Calculated properties

formula  space group  method  result
Pd$_4$LaSb$_2$  No. 136  DFT-r2SCAN  unit-cell volume (14 atoms) 279.7 Å³; volume per atom 19.98 Å³
Zn$_3$Pd$_2$Sc  No. 99  PET-MAD-S 1.6 (machine-learned potential)  unit cell volume 91.89 Å³; number of atoms in the cell 6
ilmenite-type ZnGeO$_3$  No. 148  DFT-r2SCAN  unit cell volume (hexagonal axes, Z = 6) 295.9 Å³
ZnZr$_4$Sb  No. 124  DFT-r2SCAN  unit cell volume (Z = 2) 257.2 Å³; volume per atom 21.43 Å³
Zr$_3$Hf$_3$N$_8$  No. 59  DFT-HSE06  unit-cell volume 335.4 Å³; number of formula units Z 2; volume per atom 11.98 Å³
Na$_2$H$_2$O  No. 11  r2SCAN+rVV10  volume of the unit cell (10 atoms) 114.9 Å³
UZnSr$_2$O$_6$  No. 14  DFT-r2SCAN  cell volume (Z = 2) 277.0 Å³
Bi$_3$LuO$_6$  No. 148  DFT-r2SCAN  cell volume (hexagonal axes) 1013 Å³; number of atoms in the cell 60
CdMgSi$_2$P$_4$  No. 82  HSEsol  cell volume V 329.6 Å³; number of formula units Z 2
AgCo$_2$  No. 140  PET-OMat-S (machine-learned potential)  unit cell volume 175.6 Å³; number of atoms in the cell 12
Sn$_2$Ga$_{23}$As$_{11}$P$_{12}$  No. 156  DFT-HSE06  volume of the unit cell 1063 Å³; number of formula units Z 1
EuIrGe3  I4mm  PBEsol, at 300 K with vibrations, on the crystal relaxed again in that  cell volume 194.5 Å³; number of formula units Z 2; volume per atom 19.45 Å³